Computed values

fcc metallic lead | GGA-PBE | bulk modulus B<sub>0</sub>: 40 GPa; vs measured: bulk modulus = 45.8 GPa (293 K, typical value)
iridium | GGA-PBE | bulk modulus B<sub>0</sub>: 351 GPa; vs measured: bulk modulus = 341 GPa (fcc, 300 K, neon pressure medium, to 70 GPa, XRD compression)
zinc silicon nitride in R3m, no. 160, +1.5% equibiaxial strain in (11-20) | GGA-PBEsol | bulk modulus B<sub>0</sub>: 166 GPa
HfZrC in R3m | GGA-PBEsol | bulk modulus B<sub>0</sub>: 137 GPa